Compound; Space group; Case; Theory; Remark; Result; observed
Ba2HgGe2; Cmmm, No. 65; -; r²SCAN, for the best-conducting or the mean polarisation; above a zero of ε1 at 1.18 eV that is too damped to count; energy of the lowest-lying plasmon mode for the most conducting or the mean polarization 10.67 eV; -
Pb2Mn2O5; Pnma, No. 62; -; r²SCAN+U; -; "largest local moment 3.39 μ_B; magnetization 0.00 T; energy by which FM order is favored over the best competing order -7 meV per magnetic atom"; -
KBe4AsSe3; Amm2, No. 38; -; r²SCAN+rVV10; -; ΔE_f -0.78 eV/atom; -
MoWC; Pmn21, No. 31; -; DFT (r2SCAN); -; wavenumber of the lowest-lying optical phonon at the Brillouin zone centre (negative if imaginary) 119.2 cm^-1; -
baddeleyite-type TiO2; P21/c; -; r²SCAN+rVV10; -; static dielectric constant 26.3; TiO2 (rutile, P42/mnm): static permittivity 96 (293 K, 1 kHz to 100 MHz)
Na4ReN3; Cc, No. 9; -; DFT (r2SCAN); -; "G-modulus 19 GPa; E-modulus 50 GPa"; -
P2Se2S; P1, No. 1; -; r²SCAN+D4; -; "D_calc 3.29 g/cc; E_hull (compound itself excluded from the hull) 19 meV atom⁻¹"; -
zinc-blende GaP; F-43m, No. 216; -2.4% biaxial strain in the (001) plane; PBE+D3(BJ); -; "reciprocal of the direction-averaged inverse hole effective mass 0.213 m₀; E_strained − E_unstrained 10.41 meV atom⁻¹; average in-plane normal stress (+ tensile, − compressive) -3.617 GPa"; unstrained GaP (F-43m): hole mass 0.6 m_e (single value)
Ba5PtAs3; P63/mcm, No. 193; -; DFT (r2SCAN); -; mean atomic volume 35.3 Å³/atom; -
tetragonal PbBi2Ta2O9; -; -; DFT (r2SCAN); -; net spin moment 0.00 μ_B/atom; -
NaNH2; Fddd; -; hybrid DFT (HSE06); -; calculated smallest direct gap 3.43 eV; -
RbMn3O6; C2/m, No. 12; -; r²SCAN+U; -; D_calc 3.86 g/cc; -